Simulation summary

Task: estimate the DFT (r2SCAN) result for CdGaAsS in R3m (remark: signs depend on the cell's orientation).
Answer: ionic contribution to the clamped EO tensor element r33 -0.40 pm/V, ionic contribution to the clamped EO tensor element r22 0.92 pm/V, ionic contribution to the clamped EO tensor element r51 0.07 pm/V and ionic contribution to the clamped EO tensor element r13 0.11 pm/V

Task: estimate the r²SCAN with HSE06 band edges result for a holmium-on-terbium antisite defect in TbHo3S6 in P21/m (under the most favorable growth conditions for the defect).
Answer: E_f(q = +2, EF = E_VBM) 0.26 eV and E_f(q = 0, EF = E_VBM) 0.14 eV

Task: estimate the DFT (r2SCAN) result for CoNiPt2 in Pmmm.
Answer: magnetization M 0.9 μ_B/atom

Task: estimate the r²SCAN+rVV10 result for AlSe in P63/mmc.
Answer: aluminum electric field gradient (Vzz) -3.46 ×10²¹ V/m², η of the EFG at Al 0.00, absolute value of eQV_zz/h at the aluminum nucleus 12.3 MHz, max. NQR freq. (Al) 3.68 MHz, selenium electric field gradient (Vzz) -7.66 ×10²¹ V/m² and η of the EFG at Se 0.00